DFT results

Task: estimate the r2SCAN result for the Ta-V-Fe compound TaVFe2 (space group P4/mmm).
Answer: unscreened free-carrier plasma energy ħω_p 4.84 eV, smallest principal value of unscreened ħω_p 4.29 eV, energy of the lowest plasmon mode 20.23 eV, solar absorptivity of the opaque material 39 %, light transmittance τ_v of a 10 nm layer 23 % and spectral width of the hyperbolic regime 0.00 eV

Q: What does r2SCAN give for the Ti-Co-Zn compound Ti2CoZn2 (space group I4/mmm)?
A: The unscreened free-carrier plasma energy ħω_p is 3.20 eV, the energy of the lowest plasmon mode is 14.86 eV, the solar absorptivity of the opaque material is 44 %, the light transmittance τ_v of a 10 nm layer is 21 % and the avg. Im ε_inter for λ from 800 to 2500 nm is 35.

Task: estimate the r2SCAN result for LaPt2O4 (space group I41/a).
Answer: unscreened free-carrier plasma energy ħω_p 2.79 eV, smallest principal value of unscreened ħω_p 0.60 eV, energy of the lowest plasmon mode 1.83 eV, spectral width of the transmission window above the plasmon 0.00 eV, solar absorptivity of the opaque material 63 % and light transmittance τ_v of a 10 nm layer 91 %

Q: What does r2SCAN give for the Mg-Zn-In compound MgZn17In (space group R3m)?
A: The unscreened free-carrier plasma energy ħω_p is 6.21 eV, the smallest principal value of unscreened ħω_p is 5.97 eV, the energy of the lowest plasmon mode is 11.71 eV, the plasmonic quality factor −ε_1/ε_2 at 633 nm is 1.2, the solar absorptivity of the opaque material is 15 % and the light transmittance τ_v of a 10 nm layer is 12 %.

Q: What does r2SCAN give for the Ir-Ga-Al compound IrGa2Al6 (space group P-62m)?
A: The unscreened free-carrier plasma energy ħω_p is 6.66 eV, the smallest principal value of unscreened ħω_p is 5.27 eV, the energy of the lowest plasmon mode is 17.09 eV, the solar absorptivity of the opaque material is 33 %, the light transmittance τ_v of a 10 nm layer is 10 % and the spectral width of the hyperbolic regime is 0.00 eV.

Task: estimate the r2SCAN result for the Sc-Mg-Zr compound ScMg2Zr (space group P4/mmm).
Answer: unscreened free-carrier plasma energy ħω_p 3.21 eV, energy of the lowest plasmon mode 12.89 eV, plasmonic quality factor −ε_1/ε_2 at 633 nm 0.10, solar absorptivity of the opaque material 41 %, light transmittance τ_v of a 10 nm layer 20 % and spectral width of the hyperbolic regime 0.00 eV

Q: What does r2SCAN give for the Sr-La-Zn compound SrLaZn2 (space group P4/mmm)?
A: The unscreened free-carrier plasma energy ħω_p is 3.74 eV, the smallest principal value of unscreened ħω_p is 3.57 eV, the energy of the lowest plasmon mode is 11.15 eV, the plasmonic quality factor −ε_1/ε_2 at 633 nm is 0.44, the solar absorptivity of the opaque material is 36 % and the light transmittance τ_v of a 10 nm layer is 30 %.

Q: What does r2SCAN give for the Sr-Zr-Pt compound SrZr2Pt2 (space group I4/mmm)?
A: The unscreened free-carrier plasma energy ħω_p is 3.46 eV, the smallest principal value of unscreened ħω_p is 3.29 eV, the energy of the lowest plasmon mode is 12.81 eV, the solar absorptivity of the opaque material is 50 %, the light transmittance τ_v of a 10 nm layer is 32 % and the spectral width of the hyperbolic regime is 0.00 eV.

Q: What does r2SCAN give for Zr4MoC5 (zirconium molybdenum carbide) (space group R-3m)?
A: The unscreened free-carrier plasma energy ħω_p is 2.72 eV, the energy of the lowest plasmon mode is 21.28 eV, the solar absorptivity of the opaque material is 48 %, the light transmittance τ_v of a 10 nm layer is 34 %, the spectral width of the hyperbolic regime is 0.00 eV and the avg. Im ε_inter for λ from 800 to 2500 nm is 38.

Q: What does r2SCAN give for the Zr-Au-In compound ZrAuIn2 (space group P4/mmm)?
A: The unscreened free-carrier plasma energy ħω_p is 4.63 eV, the smallest principal value of unscreened ħω_p is 4.47 eV, the energy of the lowest plasmon mode is 12.80 eV, the solar absorptivity of the opaque material is 46 %, the light transmittance τ_v of a 10 nm layer is 19 % and the spectral width of the hyperbolic regime is 0.00 eV.

Q: What does r2SCAN+rVV10 give for La3ZnN (lanthanum zinc nitride) (space group P4/mbm)?
A: The unscreened free-carrier plasma energy ħω_p is 3.65 eV, the smallest principal value of unscreened ħω_p is 3.13 eV, the energy of the lowest plasmon mode is 11.48 eV, the plasmonic quality factor −ε_1/ε_2 at 633 nm is 0.31, the solar absorptivity of the opaque material is 42 % and the light transmittance τ_v of a 10 nm layer is 32 %.

Task: estimate the r2SCAN result for NbGa2Al (space group I-4m2).
Answer: unscreened free-carrier plasma energy ħω_p 2.03 eV, smallest principal value of unscreened ħω_p 1.90 eV, energy of the lowest plasmon mode 16.39 eV, solar absorptivity of the opaque material 49 %, light transmittance τ_v of a 10 nm layer 18 % and spectral width of the hyperbolic regime 0.00 eV

Task: estimate the r2SCAN result for Gd2PtAl6Si4 (gadolinium platinum aluminum silicide) (space group R-3m).
Answer: unscreened free-carrier plasma energy ħω_p 3.80 eV, smallest principal value of unscreened ħω_p 1.85 eV, energy of the lowest plasmon mode 15.93 eV, solar absorptivity of the opaque material 49 %, light transmittance τ_v of a 10 nm layer 23 % and spectral width of the hyperbolic regime 0.00 eV

Q: What does r2SCAN give for the Sr-Y-Al compound SrY2Al9 (space group R-3m)?
A: The unscreened free-carrier plasma energy ħω_p is 3.57 eV, the smallest principal value of unscreened ħω_p is 3.38 eV, the energy of the lowest plasmon mode is 14.00 eV, the plasmonic quality factor −ε_1/ε_2 at 633 nm is 0.44, the solar absorptivity of the opaque material is 32 % and the light transmittance τ_v of a 10 nm layer is 18 %.

Task: estimate the r2SCAN result for the Zn-Ga compound Zn17Ga2 (space group R-3m).
Answer: unscreened free-carrier plasma energy ħω_p 6.06 eV, smallest principal value of unscreened ħω_p 5.94 eV, energy of the lowest plasmon mode 12.12 eV, plasmonic quality factor −ε_1/ε_2 at 633 nm 1.2, solar absorptivity of the opaque material 16 % and light transmittance τ_v of a 10 nm layer 10 %

Task: estimate the r2SCAN result for the Ca-Pt-Al compound CaPtAl11 (space group C2/m).
Answer: unscreened free-carrier plasma energy ħω_p 6.17 eV, smallest principal value of unscreened ħω_p 5.07 eV, energy of the lowest plasmon mode 15.63 eV, plasmonic quality factor −ε_1/ε_2 at 633 nm 0.85, solar absorptivity of the opaque material 21 % and light transmittance τ_v of a 10 nm layer 12 %

Q: What does r2SCAN give for Sc5Zr4N10 (space group C2/m)?
A: The unscreened free-carrier plasma energy ħω_p is 2.76 eV, the smallest principal value of unscreened ħω_p is 2.34 eV, the energy of the lowest plasmon mode is 1.15 eV, the spectral width of the transmission window above the plasmon is 0.83 eV, the solar absorptivity of the opaque material is 70 % and the light transmittance τ_v of a 10 nm layer is 59 %.

Q: What does r2SCAN give for the Pd-Cu-Au compound Pd3Cu2Au4 (space group C2/m)?
A: The unscreened free-carrier plasma energy ħω_p is 6.00 eV, the smallest principal value of unscreened ħω_p is 5.22 eV, the plasmonic quality factor −ε_1/ε_2 at 633 nm is 0.50, the solar absorptivity of the opaque material is 34 %, the light transmittance τ_v of a 10 nm layer is 29 % and the spectral width of the hyperbolic regime is 0.00 eV.

Q: What does r2SCAN give for the Ni-Pt-Al compound NiPtAl (space group I4mm)?
A: The unscreened free-carrier plasma energy ħω_p is 5.82 eV, the smallest principal value of unscreened ħω_p is 5.75 eV, the energy of the lowest plasmon mode is 20.30 eV, the plasmonic quality factor −ε_1/ε_2 at 633 nm is 0.35, the solar absorptivity of the opaque material is 37 % and the light transmittance τ_v of a 10 nm layer is 36 %.

Task: estimate the r2SCAN result for Ta4AuAlC2 (tantalum gold aluminum carbide) (space group P-6m2).
Answer: unscreened free-carrier plasma energy ħω_p 3.82 eV, smallest principal value of unscreened ħω_p 2.23 eV, energy of the lowest plasmon mode 19.66 eV, plasmonic quality factor −ε_1/ε_2 at 633 nm 0.02, solar absorptivity of the opaque material 44 % and light transmittance τ_v of a 10 nm layer 25 %

Task: estimate the r2SCAN result for the Mg-Ag-Ga compound MgAg2Ga3 (space group Cmmm).
Answer: unscreened free-carrier plasma energy ħω_p 8.07 eV, smallest principal value of unscreened ħω_p 7.68 eV, energy of the lowest plasmon mode 11.88 eV, plasmonic quality factor −ε_1/ε_2 at 633 nm 2.1, solar absorptivity of the opaque material 15 % and light transmittance τ_v of a 10 nm layer 20 %

Task: estimate the r2SCAN result for CoIrZnGa (space group F-43m).
Answer: unscreened free-carrier plasma energy ħω_p 5.14 eV, energy of the lowest plasmon mode 19.70 eV, plasmonic quality factor −ε_1/ε_2 at 633 nm 0.50, solar absorptivity of the opaque material 38 %, light transmittance τ_v of a 10 nm layer 26 % and avg. Im ε_inter for λ from 800 to 2500 nm 34

Task: estimate the r2SCAN result for PSc3Se2 (space group Immm).
Answer: unscreened free-carrier plasma energy ħω_p 4.38 eV, smallest principal value of unscreened ħω_p 2.89 eV, energy of the lowest plasmon mode 1.81 eV, spectral width of the transmission window above the plasmon 0.00 eV, solar absorptivity of the opaque material 56 % and light transmittance τ_v of a 10 nm layer 68 %

Q: What does r2SCAN give for NiPd3Sb2 (nickel palladium antimonide) (space group Ibam)?
A: The unscreened free-carrier plasma energy ħω_p is 5.09 eV, the smallest principal value of unscreened ħω_p is 4.07 eV, the energy of the lowest plasmon mode is 14.71 eV, the plasmonic quality factor −ε_1/ε_2 at 633 nm is 0.53, the solar absorptivity of the opaque material is 36 % and the light transmittance τ_v of a 10 nm layer is 37 %.

Q: What does r2SCAN give for the Sc-Mg-Au-Ga compound ScMgAuGa (space group F-43m)?
A: The unscreened free-carrier plasma energy ħω_p is 5.85 eV, the energy of the lowest plasmon mode is 12.83 eV, the plasmonic quality factor −ε_1/ε_2 at 633 nm is 0.09, the solar absorptivity of the opaque material is 38 %, the light transmittance τ_v of a 10 nm layer is 30 % and the avg. Im ε_inter for λ from 800 to 2500 nm is 29.

Q: What does r2SCAN give for the Zr-Nb-Al compound ZrNbAl2 (space group P4/mmm)?
A: The unscreened free-carrier plasma energy ħω_p is 5.60 eV, the smallest principal value of unscreened ħω_p is 5.54 eV, the energy of the lowest plasmon mode is 17.04 eV, the plasmonic quality factor −ε_1/ε_2 at 633 nm is 0.21, the solar absorptivity of the opaque material is 40 % and the light transmittance τ_v of a 10 nm layer is 32 %.

Task: estimate the r2SCAN result for Y2Pd6B (space group R-3m).
Answer: unscreened free-carrier plasma energy ħω_p 3.21 eV, smallest principal value of unscreened ħω_p 3.02 eV, energy of the lowest plasmon mode 10.79 eV, solar absorptivity of the opaque material 46 %, light transmittance τ_v of a 10 nm layer 23 % and spectral width of the hyperbolic regime 0.00 eV

Q: What does r2SCAN give for the Cr-Mn-Co compound Cr2MnCo (space group Pmmm)?
A: The unscreened free-carrier plasma energy ħω_p is 2.95 eV, the smallest principal value of unscreened ħω_p is 2.61 eV, the energy of the lowest plasmon mode is 15.61 eV, the solar absorptivity of the opaque material is 46 %, the light transmittance τ_v of a 10 nm layer is 16 % and the spectral width of the hyperbolic regime is 0.00 eV.

Q: What does r2SCAN give for CsCl-type NiTi?
A: The unscreened free-carrier plasma energy ħω_p is 5.93 eV, the energy of the lowest plasmon mode is 1.81 eV, the spectral width of the transmission window above the plasmon is 0.00 eV, the solar absorptivity of the opaque material is 41 %, the light transmittance τ_v of a 10 nm layer is 38 % and the avg. Im ε_inter for λ from 800 to 2500 nm is 25.

Task: estimate the r2SCAN result for WMn5 (space group F-43m).
Answer: unscreened free-carrier plasma energy ħω_p 2.57 eV, energy of the lowest plasmon mode 10.51 eV, plasmonic quality factor −ε_1/ε_2 at 633 nm 0.01, solar absorptivity of the opaque material 37 %, light transmittance τ_v of a 10 nm layer 13 % and avg. Im ε_inter for λ from 800 to 2500 nm 53

Q: What does r2SCAN give for the Ba-Zn-Ga compound Ba2ZnGa5 (space group Cmcm)?
A: The unscreened free-carrier plasma energy ħω_p is 2.37 eV, the smallest principal value of unscreened ħω_p is 1.60 eV, the energy of the lowest plasmon mode is 11.02 eV, the solar absorptivity of the opaque material is 46 %, the light transmittance τ_v of a 10 nm layer is 21 % and the spectral width of the hyperbolic regime is 0.00 eV.

Q: What does r2SCAN give for La3Pd7B2 (space group R-3m)?
A: The unscreened free-carrier plasma energy ħω_p is 3.26 eV, the smallest principal value of unscreened ħω_p is 3.02 eV, the energy of the lowest plasmon mode is 11.06 eV, the plasmonic quality factor −ε_1/ε_2 at 633 nm is 0.04, the solar absorptivity of the opaque material is 44 % and the light transmittance τ_v of a 10 nm layer is 27 %.